DFT results

At the PET-OMat-S (machine-learned potential) level, rhombohedral cadmium manganese telluride (CdMnTe2) (R3m) (remark: not the ground state) shows a unit cell volume (hexagonal axes, 12 atoms) of 409.2 Å³ and a volume per atom of 34.10 Å³.

According to BEEF-vdW, PdNi2Ge4 (R-3m) has a cell volume V (hexagonal axes, 21 atoms) of 337.2 Å³.

At the r²SCAN level, rhombohedral CsRb2Cu3V2O8 (R-3m) shows a cell volume V (hexagonal axes, 48 atoms) of 867.4 Å³.

At the PET-OMat-S (machine-learned potential) level, monoclinic Mg-Cd-Hf-Pd compound Mg3CdHf4Pd6 (Pm) shows a unit cell volume of 267.1 Å³ and a number of formula units Z of 1.

At the optB88-vdW level, orthorhombic germanium monosulfide (Pnma) shows a cell volume of 176.7 Å³, a number of atoms in the cell of 8 and a volume per atom of 22.09 Å³.

According to PBEsol, Ga5P3AsSb (R3m) has a unit cell volume (hexagonal axes) of 665.6 Å³, a number of atoms in the cell of 30 and a volume per atom of 22.19 Å³.

At the vdW-DF2 level, TlOH·H2O (Pc) shows a unit-cell volume (12 atoms) of 157.0 Å³.

According to SevenNet-0 (machine-learned potential), tetragonal scandium zirconium oxide (Sc4ZrO4) (I4/m) has a unit-cell volume (18 atoms) of 238.0 Å³.

According to rev-vdW-DF2, rhombohedral Nd2SBr2 (R-3m) has a cell volume (hexagonal axes, Z = 3) of 427.8 Å³.

At the SevenNet-0 (machine-learned potential) level, orthorhombic barium strontium titanium oxide (Ba2SrTi3O9) (Cmmm) shows a volume of the unit cell (Z = 2) of 385.5 Å³.

According to r²SCAN, tetragonal Hf-Ti-Ni-Zn compound HfTi5Ni4Zn2 (I4/mmm) has a conventional cell volume of 345.6 Å³, a number of formula units Z of 2 and a volume per atom of 14.40 Å³.

According to r²SCAN+rVV10, LiBaAuSe2 (Cmme) has a unit cell volume (Z = 4) of 495.6 Å³.

According to rev-vdW-DF2, triclinic thallium indium aluminum bromide (TlInAl2Br8) (P-1) has a unit cell volume (12 atoms) of 355.9 Å³ and a volume per atom of 29.66 Å³.

At the r²SCAN+rVV10 level, trigonal bismuth indium tin chloride (BiInSnCl6) (P-31c) shows a unit cell volume of 584.8 Å³, a number of atoms in the cell of 18 and a volume per atom of 32.49 Å³.

According to PBEsol, hexagonal Hf-Cu-Sn compound HfCuSn (P63/mmc) has a unit cell volume (Z = 2) of 106.8 Å³ and a volume per atom of 17.79 Å³.

According to r²SCAN, orthorhombic Hf-Ti-In compound HfTi5In7 (Imm2) has a unit cell volume of 554.1 Å³ and a number of atoms in the cell of 26.